With DFT-r2SCAN, we obtain for Sr2IrO4 (I41/acd) a shear strain at peak stress of 28 % and a theoretical shear strength of the (001) planes in the a direction of 12.4 GPa.